Computed values

| compound | space group | system | theory | result |
|---|---|---|---|---|
| omega-Zr | - | at 300 K | r2SCAN meta-GGA | median speed of the phonons responsible for heat conduction along the easiest heat-flow direction 2.3 km s⁻¹; median lifetime of phonons carrying heat along the best-conducting direction 12 ps |
| CrIr$_{5}$Rh$_{2}$ | I4/mmm | - | r2SCAN meta-GGA | volume scaling exponent of the magnetic moment 3.16; hydrostatic bulk modulus 316 GPa |
| Cr$_{2}$Si$_{2}$Sm | I4/mmm | - | r2SCAN meta-GGA | reflectance dip wavelength 460 nm; reflectance at the dip 43 % |
| AuCdRbS$_{2}$ | Pcca | hole-type charge carriers | HSE06 with spin–orbit coupling | maximum power factor per unit relaxation time (PF/τ) at room temperature 4.5 ×10¹⁰ W/(m K² s); maximum power factor per unit relaxation time (PF/τ) at 600 K 12 ×10¹⁰ W/(m K² s); maximum power factor per unit relaxation time (PF/τ) at 900 K 21 ×10¹⁰ W/(m K² s) |